Simulation summary

We ran PET-MAD-S 1.6 (machine-learned potential) on cubic AlAs and found that its cell volume V is 183.4 Å³ and its number of formula units Z is 4.

When ZrCu4Al8 in I4/mmm is calculated with BEEF-vdW, the cell volume V is 388.2 Å³ and the number of formula units Z is 2.

When RhAg3Cu4 in Pmm2 is calculated with DFT-PBEsol, the cell volume V (Z = 1) is 109.4 Å³.

When Na2MgCo3O8 in C2/m is calculated with r2SCAN+U, the cell volume V is 307.7 Å³ and the number of formula units Z is 2.

When MoCoB3 in Cmcm is calculated with DFT-r2SCAN, the cell volume V is 166.0 Å³ and the number of formula units Z is 4.

When RbLiYCl5 in C2/c is calculated with r2SCAN+rVV10, the cell volume V (Z = 4) is 932.5 Å³.

When Rb2CaHgF6 in P-3m1 is calculated with DFT-r2SCAN, the cell volume V (Z = 3) is 564.9 Å³.

We ran DFT-r2SCAN on LaNi4Sn in Cmmm and found that its cell volume V is 190.2 Å³ and its number of formula units Z is 2.

We ran r2SCAN+U on MnTi6WO16 in Pmmm and found that its cell volume V (24 atoms) is 256.6 Å³ and its volume per atom is 10.69 Å³.

We ran WC on SnS2 in P21 and found that its cell volume V (Z = 4) is 325.0 Å³.

When B2 MnRh is calculated with MS2, the cell volume V is 27.40 Å³, the number of atoms in the cell is 2 and the volume per atom is 13.70 Å³.

We ran optB88-vdW on Re2STe3 in P3m1 and found that its cell volume V is 146.8 Å³, its number of formula units Z is 1 and its volume per atom is 24.47 Å³.

We ran r2SCAN+D4 on ZrF2 in P63/mmc and found that its cell volume V (6 atoms) is 83.16 Å³.

When KRuS2 in I-42d is calculated with DFT-r2SCAN, the cell volume V is 381.9 Å³ and the number of formula units Z is 4.

We ran r2SCAN+SOC on Nb5TaSn2 in P-4m2 and found that its cell volume V is 149.0 Å³ and its number of formula units Z is 1.

When BeCd2Zn5Se8 in R3m is calculated with DFT-HSE06, the cell volume V (hexagonal axes, 48 atoms) is 1141 Å³.

When cubic SrIrO3 is calculated with DFT-r2SCAN, the cell volume V (5 atoms) is 62.10 Å³.

We ran PBE+U on CoNiSiO4 in P21/c and found that its cell volume V is 297.9 Å³ and its number of formula units Z is 4.

We ran DFT-PBE on YIrPtSi2 in P4/nmm and found that its cell volume V is 170.2 Å³ and its number of formula units Z is 2.

When SnGe3Pb6 in R3m is calculated with DFT (LDA), the cell volume V (hexagonal axes, 30 atoms) is 961.4 Å³.

We ran r2SCAN+rVV10 on AuIn5Se4S4 in P-42m and found that its cell volume V is 371.4 Å³ and its number of formula units Z is 1.

When Ti6ZnBi in Pm-3 is calculated with DFT-r2SCAN, the cell volume V (Z = 1) is 140.1 Å³ and the volume per atom is 17.51 Å³.

We ran DFT-r2SCAN on NiPt in P2/m and found that its cell volume V (12 atoms) is 158.4 Å³.

When ZrAuSn2 in P4/mmm is calculated with TM, the cell volume V (4 atoms) is 82.72 Å³.

When K2Mn2O3 in P21/c is calculated with PET-OMat-S (machine-learned potential), the cell volume V (14 atoms) is 239.0 Å³.

We ran DFT-r2SCAN on Li3Te2 in P-3m1 and found that its cell volume V is 1938 Å³ and its number of formula units Z is 16.

We ran DFT-PBEsol on NbVRh2Pt2Zn2 in C222 (remark: doubtful: it relaxed to a cell whose proportions differ from the given one's by over 8%) and found that its cell volume V (Z = 2) is 225.8 Å³ and its volume per atom is 14.11 Å³.

When V2MoFe in Fm-3m is calculated with DFT (LDA), the cell volume V is 197.3 Å³, the number of formula units Z is 4 and the volume per atom is 12.33 Å³.

When YCu2Zn3 in P6/mmm is calculated with BLYP, the cell volume V (6 atoms) is 97.58 Å³.

We ran r2SCAN+U on KNiPuF6 in P312 and found that its cell volume V is 159.5 Å³ and its number of atoms in the cell is 9.

We ran DFT (LDA) on Ga4Te3Se in Pm and found that its cell volume V is 223.7 Å³, its number of atoms in the cell is 8 and its volume per atom is 27.96 Å³.

We ran r2SCAN+rVV10 on La5AsSe4 in I4/mmm and found that its cell volume V is 567.2 Å³, its number of formula units Z is 2 and its volume per atom is 28.36 Å³.